First-principles data

When epsilon-tantalum mononitride (P-62m, #189) is calculated with r2SCAN+DMFT at 600 K, paramagnetic, the DMFT mass enhancement is 1.04, the electronic specific heat coefficient γ per formula unit from dynamical mean-field theory is 0.4 mJ/(mol K²), the instantaneous on-site magnetic moment m_inst (DMFT) is 1.578 μ_B, the DMFT local moment m_loc on long timescales is 0.06 μ_B and the DMFT bandgap E_g in the PM phase is 0.0 eV. As measured, it has a band gap of 0 eV (ε, hexagonal, a metal, no gap).

When Mo4Nb4Sr3Na2K3O24 (P4/mmm, #123) is calculated with PBEsol+DMFT at 600 K, paramagnetic, the DMFT mass enhancement is 1.40, the electronic specific heat coefficient γ per formula unit from dynamical mean-field theory is 35.7 mJ/(mol K²), the max. local √⟨m_z²⟩ (DMFT) is 1.80 μ_B, the largest long-lived local moment along one axis in paramagnetic DMFT is 0.60 μ_B and the DMFT bandgap E_g in the PM phase is 0.0 eV.

We ran PBEsol+DMFT at 600 K, paramagnetic on Ti5ScN6 (C2/m, #12) and found that its DMFT mass enhancement is 1.19, its electronic specific heat coefficient γ per formula unit from dynamical mean-field theory is 12.4 mJ/(mol K²), its instantaneous on-site magnetic moment m_inst (DMFT) is 1.425 μ_B, its DMFT local moment m_loc on long timescales is 0.09 μ_B and its DMFT bandgap E_g in the PM phase is 0.0 eV.